1. C17H14BFN2O2 in P2_1, No. 4: r2SCAN+rVV10 shifted to the HSE06 gap principal refractive index at 589 nm (axis inclined 14° to c) 1.83, index of refraction at 589 nm along a principal axis tilted 13° from a 2.18, RI at 589 nm (along b) 2.30
2. GaPO2S2 in C2, No. 5: r2SCAN shifted to the HSE06 gap RI at 589 nm (along b) 1.93, principal refractive index at 589 nm (axis inclined 11° to c) 1.96, index of refraction at 589 nm along a principal axis tilted 28° from a 2.07
3. delafossite LaCuO2 in R-3m, No. 166: r2SCAN shifted to the HSE06 gap ordinary-ray index of refraction at a wavelength of 589 nm 2.16, index of refraction for c-polarized light (589 nm) 2.01
4. Ca2BiInO6 in P2_1/c, No. 14: r2SCAN shifted to the HSE06 gap index of refraction at 589 nm along a principal axis tilted 26° from a 2.22, RI at 589 nm (along b) 2.23, principal refractive index at 589 nm (axis inclined 61° to c) 2.23
5. RhPBr2 in P3m1: r2SCAN+rVV10 shifted to the HSE06 gap ordinary-ray index of refraction at a wavelength of 589 nm 3.13, index of refraction for c-polarized light (589 nm) 2.99
6. Rb2Ca2O3 in P2_1/c, No. 14: r2SCAN shifted to the HSE06 gap principal refractive index at 589 nm (axis inclined 40° to c) 1.74, RI at 589 nm (along b) 1.75, index of refraction at 589 nm along a principal axis tilted 15° from a 1.76
7. LiGaBr3 in P2_1/m, No. 11: r2SCAN+rVV10 shifted to the HSE06 gap refractive index at 589 nm for light polarized nearly perpendicular to the ab plane 1.99, RI at 589 nm (along b) 2.00, index of refraction at 589 nm along a principal axis tilted 5° from a 2.01
8. Ba3In2(HPO3)6 in R-3, No. 148: r2SCAN shifted to the HSE06 gap ordinary-ray index of refraction at a wavelength of 589 nm 1.64, index of refraction for c-polarized light (589 nm) 1.63